With r2SCAN+U, we obtain for rhombohedral Zn7Ni8SnO16 (#166) a shear modulus G of 75 GPa and a tensile modulus of 198 GPa.

Calculations on orthorhombic Sr2AuGe2Si (#69) with DFT (r2SCAN) yield a shear modulus G of 45.6 GPa, a tensile modulus of 110 GPa, a Poisson's ratio (μ) of 0.21, a crystal density of 6.16 g cm⁻³, a hydrostatic bulk modulus of 59.7 GPa and a universal anisotropy of 0.59.

Calculations on hexagonal MnCo5Ge3 (#193) with DFT (r2SCAN) yield a shear modulus G of 65 GPa and a tensile modulus of 173 GPa.

With r2SCAN+rVV10, we obtain for tetragonal In4Sb3Se (#139) a shear modulus G of 30 GPa and a tensile modulus of 77 GPa.

With DFT (r2SCAN), we obtain for monoclinic TiNb4S4 (#12) a shear modulus G of 74 GPa and a tensile modulus of 186 GPa.

With DFT (r2SCAN), we obtain for orthorhombic Ag3Zn2In (#59) a shear modulus G of 28.2 GPa, a tensile modulus of 76.3 GPa, a Poisson's ratio (μ) of 0.35, a crystal density of 9.18 g cm⁻³, a hydrostatic bulk modulus of 86.9 GPa and a universal anisotropy of 0.41.

Calculations on hexagonal ZrNiAl (#190) with DFT (r2SCAN) yield a shear modulus G of 75.3 GPa, a tensile modulus of 193 GPa, a Poisson's ratio (μ) of 0.28, a crystal density of 6.18 g cm⁻³, a hydrostatic bulk modulus of 148 GPa and a universal anisotropy of 1.0.

With DFT (r2SCAN), we obtain for quaternary Heusler MnFeCoGe a shear modulus G of 96 GPa.

Calculations on CuSi3P4 (Fmm2) with DFT (r2SCAN) yield a shear modulus G of 47.8 GPa, a tensile modulus of 124 GPa, a Poisson's ratio (μ) of 0.29, a crystal density of 3.15 g cm⁻³, a hydrostatic bulk modulus of 99.3 GPa and a universal anisotropy of 0.94.

Calculations on orthorhombic In3Ga4 (#57) with DFT (r2SCAN) yield a shear modulus G of 9 GPa and a tensile modulus of 26 GPa.

Calculations on trigonal Tl2SnSb2Se6 (#147) with r2SCAN+rVV10 yield a shear modulus G of 14 GPa and a tensile modulus of 37 GPa.

With DFT (r2SCAN), we obtain for orthorhombic SrO3 (#41) a shear modulus G of 19.7 GPa, a tensile modulus of 53.7 GPa, a Poisson's ratio (μ) of 0.36, a crystal density of 3.95 g cm⁻³, a hydrostatic bulk modulus of 61.6 GPa and a universal anisotropy of 1.3.

With DFT (r2SCAN), we obtain for orthorhombic WMo2Al (#40) a shear modulus G of 137 GPa, a tensile modulus of 347 GPa, a Poisson's ratio (μ) of 0.26, a crystal density of 11 g cm⁻³, a hydrostatic bulk modulus of 246 GPa and a universal anisotropy of 0.19.

With DFT (r2SCAN), we obtain for tetragonal La2Ni3AuSi4 (#115) a shear modulus G of 69.0 GPa, a tensile modulus of 176 GPa, a Poisson's ratio (μ) of 0.27, a crystal density of 7.52 g cm⁻³, a hydrostatic bulk modulus of 130 GPa and a universal anisotropy of 0.46.

With DFT (r2SCAN), we obtain for Na3ReO5 (P3121) a shear modulus G of 23.6 GPa, a tensile modulus of 61.3 GPa, a Poisson's ratio (μ) of 0.30, a crystal density of 4.71 g cm⁻³, a hydrostatic bulk modulus of 50.2 GPa and a universal anisotropy of 0.15.

Calculations on tetragonal MnCu3Al4 (#123) with DFT (r2SCAN) yield a shear modulus G of 51.9 GPa, a tensile modulus of 137 GPa, a Poisson's ratio (μ) of 0.32, a crystal density of 5.61 g cm⁻³, a hydrostatic bulk modulus of 129 GPa and a universal anisotropy of 7.3.

With r2SCAN+rVV10, we obtain for Ba4RhAuZn2 (P-6m2) a shear modulus G of 5.5 GPa, a tensile modulus of 15.1 GPa, a Poisson's ratio (μ) of 0.37, a crystal density of 5.42 g cm⁻³, a hydrostatic bulk modulus of 18.3 GPa and a universal anisotropy of 3.3.

With DFT (r2SCAN), we obtain for hexagonal Zr5Au3S (#193) a shear modulus G of 54.4 GPa, a tensile modulus of 144 GPa, a Poisson's ratio (μ) of 0.33, a crystal density of 10.2 g cm⁻³, a hydrostatic bulk modulus of 138 GPa and a universal anisotropy of 0.28.

Calculations on tetragonal Ru4Ir5 (#139) with DFT (r2SCAN) yield a shear modulus G of 243 GPa and a tensile modulus of 596 GPa.

With r2SCAN+rVV10, we obtain for Bi2Te3-type In2Te3 a shear modulus G of 17 GPa and a tensile modulus of 43 GPa.

Calculations on monoclinic AgBe6Au11O24 (#12) with r2SCAN+rVV10 yield a shear modulus G of 54 GPa and a tensile modulus of 144 GPa.

With DFT (r2SCAN), we obtain for monoclinic CaAgWReO8 (#13) a shear modulus G of 23 GPa and a tensile modulus of 61 GPa.

Calculations on hexagonal Os6B5 (#194) (nonmagnetic calculation) with DFT (r2SCAN) yield a shear modulus G of 229 GPa and a tensile modulus of 572 GPa.

With DFT (r2SCAN), we obtain for TlMo3Se3 (P63/m) a shear modulus G of 21 GPa and a tensile modulus of 53 GPa.

Calculations on YBiFe6(BO3)8 (P2) with r2SCAN+U yield a shear modulus G of 62.9 GPa, a tensile modulus of 169 GPa, a Poisson's ratio (μ) of 0.34, a crystal density of 4.55 g cm⁻³, a hydrostatic bulk modulus of 171 GPa and a universal anisotropy of 1.2.

With DFT (r2SCAN), we obtain for hexagonal ZrMn6Ge6 (#191) a shear modulus G of 103 GPa and a tensile modulus of 250 GPa.

Calculations on LaYRh2In4 (Amm2) with DFT (r2SCAN) yield a shear modulus G of 29.1 GPa, a tensile modulus of 78.8 GPa, a Poisson's ratio (μ) of 0.35, a crystal density of 8.25 g cm⁻³, a hydrostatic bulk modulus of 89.1 GPa and a universal anisotropy of 2.8.

With r2SCAN+rVV10, we obtain for triclinic C12H12Cu3N8 (#2) a shear modulus G of 13.6 GPa, a tensile modulus of 34.0 GPa, a Poisson's ratio (μ) of 0.25, a crystal density of 2.25 g cm⁻³, a hydrostatic bulk modulus of 15.4 GPa and a universal anisotropy of 7.4.

With r2SCAN+D4, we obtain for Zr4N3Cl2 (P-3m1) a shear modulus G of 46 GPa and a tensile modulus of 116 GPa.

With DFT (r2SCAN), we obtain for orthorhombic TlLa3O6 (#36) a shear modulus G of 44 GPa and a tensile modulus of 117 GPa.

Calculations on orthorhombic Pr3Mg4Tl4 (#71) with DFT (r2SCAN) yield a shear modulus G of 37 GPa and a tensile modulus of 90 GPa.

Calculations on tetragonal YZn2Al2 (#139) with DFT (r2SCAN) yield a shear modulus G of 56.9 GPa, a tensile modulus of 141 GPa, a Poisson's ratio (μ) of 0.24, a crystal density of 5.01 g cm⁻³, a hydrostatic bulk modulus of 89.3 GPa and a universal anisotropy of 0.30.